Computed values

(110) VSnS4 surface (space group Imma, #74), d_slab = 9.8 Å by PBEsol+DMFT => γ 28.932 mJ/(mol K²)